Simulation summary

According to DFT-r2SCAN, Pd2CuZn3Ga3 (P-62m) has a V$_{zz}$(Ga) of -3.31 ×10²¹ V/m², an electric field gradient asymmetry η at the gallium nucleus of 0.67, a magnitude of the Ga quadrupole coupling constant of 13.7 MHz and a highest Ga NQR frequency of 7.32 MHz.
At the the study of a defect (r2SCAN, against HSE06's band edges) level, interstitial Mg ($\mathrm{Mg_{i}}$) in Zn$_2$K$_2$O$_3$ (P2$_1$/c, No. 14) shows an energy of formation of the defect with the Fermi energy at the gap centre, in the growth limit that favours it of 2.08 eV and a ΔE$_f$ of the interstitial (E$_F$ at mid-gap, μ of the pure element) of -0.52 eV.
According to r2SCAN+rVV10, Cu2TeI2Br4 (P-1) has a cell volume per atom of 30.4 Å3/atom.
According to DFT-HSE06, NbTiO$_4$ (I-4m2, No. 119) has a magnetization M of 0.15 μB/atom.
At the r2SCAN+rVV10 and r2SCAN level, CdHg$_2$MgS$_4$ (I-42m, No. 121) shows a dominant Raman mode frequency of 55 cm⁻¹, a percentage of the total Raman spectral area in the strongest line of 36, a scattering efficiency of the strongest Raman-active phonon of 630 ×10⁻⁹ per cm per sr, a Raman efficiency (total) of 1700 ×10⁻⁹ per cm per sr and a mean ε$_∞$ of 6.24.
At the DFT-r2SCAN level, CuSrTeF (P4/nmm, No. 129) (+2.4% uniaxial strain along [100]) shows a cell volume per atom of 20.9 Å3/atom.
At the r2SCAN+rVV10 level, Bi$_6$In$_5$ (Immm, No. 71) shows a D(E$_F$) with spin-orbit interaction of 0.44 per eV per atom.
According to DFT-r2SCAN, CaGa4O7 (C2/c) (at 600 K) has a κ$_{ph}$ of 3.7 W m⁻¹ K⁻¹, a phonon thermal conductivity of the isotopically pure crystal of 3.7 W m⁻¹ K⁻¹, a lattice thermal conductivity at a grain size of 100 nm of 3.0 W m⁻¹ K⁻¹, a lattice component of thermal diffusivity of 1.3 mm²/s, a C$_V$ per unit volume of 2.81 MJ/(m³ K) and a heat-capacity-weighted mean anharmonic linewidth relative to frequency (%) of 3.1.